formula, space group, method, remark, result
monoclinic ordered Sn0.5Ge0.5SSe, "Pm, #6", PET-OMAD-S+D3(BJ) (machine-learned potential), -, volume of the conventional unit cell (6 atoms) 124.6 Å³; volume per atom 20.76 Å³
tetragonal V3Cr, "P4/mmm, #123", PET-OMat-S (machine-learned potential), -, volume of the unit cell (4 atoms) 51.64 Å³
Li3Mg6HfTaO12, F222, r2SCAN, -, unit cell volume (Z = 4) 912.6 Å³
tetragonal CuPO2, "I-42d, #122", HISS, doubtful: it relaxed to a cell whose proportions differ from the given one's by over 8%, unit cell volume (Z = 4) 192.3 Å³
orthorhombic ordered BaZn0.5Cd0.5, "Imm2, #44", PBEsol, -, unit-cell volume 257.8 Å³; number of atoms in the cell 8
rock-salt CdTe, -, LDA, -, unit cell volume (8 atoms) 210.4 Å³; volume per atom 26.30 Å³
trigonal ScNb3C2P2, "P3m1, #156", PBEsol, -, cell volume 108.9 Å³; number of formula units Z 1
trigonal Ti3Cr3Al2C4, "P-3m1, #164", SevenNet-l3i5 (machine-learned potential), -, unit-cell volume 139.8 Å³; number of formula units Z 1
Ag3PO3, R3c, PBEsol, -, "volume of the unit cell (hexagonal axes, 42 atoms) 557.5 Å³"
tetragonal InGaSeTe, "P4/mmm, #123", PBE, -, unit-cell volume 106.3 Å³; number of formula units Z 1
monoclinic C10H4N4S4, "P21/c, #14", rVV10, -, cell volume V (44 atoms) 559.9 Å³; volume per atom 12.73 Å³
rhombohedral Ba2AgAl, "R3m, #160", PET-OMat-S (machine-learned potential), -, cell volume (hexagonal axes) 514.7 Å³; number of formula units Z 3; volume per atom 42.89 Å³